DFT results

We ran GGA-PBEsol on a (1 1 0)-oriented Ti2CrRh surface [No. 123] (film thickness 10.6 Å) and found that its near-Fermi-level density of states (DOS, window half-width ≈ 0.2 eV) is 1.013 states/eV per atom, its spin polarization P close to the Fermi level is -23.52 % and its maximum atom-resolved spin moment is 1.989 μB.

When TaNb3S8 [No. 160] is calculated with r2SCAN+D3(BJ), the lowest q = 0 optical phonon frequency ν_opt (minus sign if imaginary) is 107.9 cm⁻¹.